BaRu₄Sn₆ [I4̄2m] | RPBE (remark: on (211)) | double layer's capacitance in RPBE: 17.1 μF/cm² | potential of zero charge in RPBE: -1.23 V